DFT results

tetragonal Ti4CoCu (P4/mmm) by MACE-MPA-0 (machine-learned potential) → modulus of rigidity (Hill average) 54.67 GPa, Young's modulus E in the Hill approximation 146.8 GPa, elastic stiffness c11 226.2 GPa, elastic stiffness c12 98.91 GPa, elastic stiffness c13 133.7 GPa, elastic stiffness c33 214.4 GPa
Y2Mn2Cu15 (R-3m) by DFT (r2SCAN) → plasma frequency ωp 3.61 eV, rms band velocity at the Fermi level 3.83 ×10⁵ m/s, resistivity–mean free path product (ρλ) 15.6 ×10⁻¹⁶ Ω m², minimum plasma frequency 3.25 eV, Drude plasma energy (maximum over directions) 3.77 eV, resistivity–mean free path product along the best axis 14.1 ×10⁻¹⁶ Ω m²
hexagonal Ti6Si2As (P-62m) by DFT (PBEsol) → bulk resistivity at room temperature 30.0 uOhm cm
hexagonal LaMgPd (P-62m) by DFT (r2SCAN) → number of electrons in occupied 5d states per La atom 2.4, occupied La 5d band center relative to the Fermi level -1.91 eV, number of electrons in occupied 4f states per La atom 0.2, occupied La 4f band center relative to the Fermi level -1.83 eV, number of electrons in occupied 4d states per Pd atom 9.4, occupied Pd 4d band center relative to the Fermi level -3.32 eV
CaInF5 (C2/c) by DFT (r2SCAN) → root-mean-square displacement of Ca along one axis at 0 K 0.049 Å, root-mean-square displacement of In along one axis at 0 K 0.035 Å, root-mean-square displacement of F along one axis at 0 K 0.075 Å
Ga7Sn (Fm-3m) by DFT (r2SCAN) → principal EFG component Vzz at the Sn site 0.00 ×10²¹ V/m²
monoclinic Hf2TiSe4Te2 (C2/m), two-dimensional crystal, 2 layers by rVV10 → energy of cleavage 0.41 J/m²
orthorhombic MnFe3Al2 (Cmmm), at 6 GPa by DFT (PBEsol) → a-axis length 3.971 Å, unit-cell edge length b 11.86 Å, length of lattice vector c 2.772 Å, ρ_calc 7.034 g/cc, mean NN distance 2.387 Å, minimum first-shell distance around Mn 2.359 Å